Simulation summary

Sr2SiAl7 in P-4m2 | PBEsol | crystallographic density Dx 3.030 g/cm3 | mean NN distance 2.773 angstrom | cell parameter a 4.439 angstrom | length of lattice vector c 10.90 angstrom | average Si-site bond length (4 nearest neighbors) 2.610 angstrom